r2SCAN run on Sr2TaNb4O9 (P4/mmm) finished: G-modulus = 110 GPa, modulus of elasticity = 280 GPa, Poisson ratio = 0.27, theoretical density = 6.98 g/cm3, bulk modulus = 197 GPa, A^U = 0.51
PET-MAD-S 1.6 (machine-learned potential) run on Au2InGaO4 (P-6m2) finished: softest optical mode frequency at q = 0 (negative if unstable) = 19.54 cm^-1